Simulation summary

Within DFT (r2SCAN), monoclinic Bi$_2$IrMg$_8$ (C2/m, no. 12) is found to have a mean Bader charge (Mg) of 1.39 e, a mean Bader charge (Ir) of -6.18 e and a mean Bader charge (Bi) of -2.49 e.
Nd2Ti4O11 (C2/c) was studied in DFT (r2SCAN), where its mean Bader charge (Nd) equals 2.30 e, its mean Bader charge (Ti) equals 2.30 e and its mean Bader charge (O) equals -1.25 e.
Ba2PtUS6 (I4/m) was studied in r2SCAN+rVV10, where its mean Bader charge (Ba) equals 1.53 e, its mean Bader charge (Pt) equals 0.36 e, its mean Bader charge (U) equals 2.09 e and its mean Bader charge (S) equals -0.92 e.
Within r2SCAN+rVV10, monoclinic RbS$_3$SiTl (C2/m, no. 12) is found to have a mean Bader charge (Rb) of 0.84 e, a mean Bader charge (Tl) of 0.61 e, a mean Bader charge (Si) of 2.68 e and a mean Bader charge (S) of -1.37 e.
tetragonal CuHfSn$_2$ (P4/nmm, no. 129) was studied in DFT (r2SCAN), where its mean Bader charge (Hf) equals 1.40 e, its mean Bader charge (Cu) equals -0.37 e and its mean Bader charge (Sn) equals -0.51 e.
Within DFT (r2SCAN), monoclinic Al$_9$Ni$_3$Sr$_2$ (C2/c, no. 15) is found to have a mean Bader charge (Sr) of 1.14 e and a mean Bader charge (Al) of 0.58 e.
Within DFT (r2SCAN), orthorhombic GeY (Pnma, no. 62) is found to have a mean Bader charge (Y) of 1.52 e and a mean Bader charge (Ge) of -1.52 e.
GdAtCl2 (C2/m) was studied in r2SCAN+rVV10, where its mean Bader charge (Gd) equals 2.00 e, its mean Bader charge (At) equals -0.57 e and its mean Bader charge (Cl) equals -0.72 e.